Simulation summary

Calculations on Sc2Se2Te (Immm) with PET-OMAD-S (machine-learned potential) yield a lowest zone-centre optic mode frequency (negative when imaginary) of 45.07 cm⁻¹, a direction-averaged CLTE at 300 K of 12.79 ppm/°C, a Grüneisen coefficient at a temperature of 300 K of 0.994, a molar heat capacity at constant pressure and 300 K of 120.05 J/(mol K) and an entropy S at T = 298.15 K of 188.85 J/(mol K).

Calculations on rocksaline MgMoN2 with DFT-PBEsol yield a lowest zone-centre optic mode frequency (negative when imaginary) of 122.5 cm⁻¹, a direction-averaged CLTE at 300 K of 5.478 ppm/°C, an α_⊥c(300 K) of 5.172 ppm/°C, a linear thermal expansion coefficient parallel to the c axis at 300 K of 6.089 ppm/°C, a Grüneisen coefficient at a temperature of 300 K of 1.472 and a molar heat capacity at constant pressure and 300 K of 68.00 J/(mol K).

Calculations on PdIn2 (Fm-3m) with PET-OMAD-S (machine-learned potential) yield a lowest zone-centre optic mode frequency (negative when imaginary) of 127.3 cm⁻¹, a direction-averaged CLTE at 300 K of 18.66 ppm/°C, a Grüneisen coefficient at a temperature of 300 K of 2.432, a molar heat capacity at constant pressure and 300 K of 75.84 J/(mol K) and an entropy S at T = 298.15 K of 128.85 J/(mol K).

With DFT-r2SCAN, we obtain for SrMgSi (Pnma) a lowest zone-centre optic mode frequency (negative when imaginary) of 87.85 cm⁻¹, a direction-averaged CLTE at 300 K of 15.35 ppm/°C, a Grüneisen coefficient at a temperature of 300 K of 1.361, a molar heat capacity at constant pressure and 300 K of 71.19 J/(mol K) and an entropy S at T = 298.15 K of 95.01 J/(mol K).

With DFT-r2SCAN, we obtain for SrAuAs (P63/mmc) a lowest zone-centre optic mode frequency (negative when imaginary) of 52.22 cm⁻¹, a direction-averaged CLTE at 300 K of 15.22 ppm/°C, an α_⊥c(300 K) of 13.18 ppm/°C, a linear thermal expansion coefficient parallel to the c axis at 300 K of 19.29 ppm/°C, a Grüneisen coefficient at a temperature of 300 K of 1.661 and a molar heat capacity at constant pressure and 300 K of 74.55 J/(mol K).

Calculations on GeSiS4 (I-4) with DFT-r2SCAN yield a lowest zone-centre optic mode frequency (negative when imaginary) of 113.2 cm⁻¹, a Grüneisen coefficient at a temperature of 300 K of 0.534, a molar heat capacity at constant pressure and 300 K of 127.08 J/(mol K) and an entropy S at T = 298.15 K of 153.06 J/(mol K).

Calculations on InAlP2 (Pmm2) with PET-OMAD-S (machine-learned potential) yield a lowest zone-centre optic mode frequency (negative when imaginary) of 49.82 cm⁻¹, a direction-averaged CLTE at 300 K of 2.970 ppm/°C, a Grüneisen coefficient at a temperature of 300 K of 0.414, a molar heat capacity at constant pressure and 300 K of 87.04 J/(mol K) and an entropy S at T = 298.15 K of 111.96 J/(mol K).

With DFT-r2SCAN, we obtain for InGa2Al2P5 (Imm2) a lowest zone-centre optic mode frequency (negative when imaginary) of 68.14 cm⁻¹, a direction-averaged CLTE at 300 K of 3.927 ppm/°C, a Grüneisen coefficient at a temperature of 300 K of 0.600, a molar heat capacity at constant pressure and 300 K of 214.2 J/(mol K) and an entropy S at T = 298.15 K of 248.8 J/(mol K).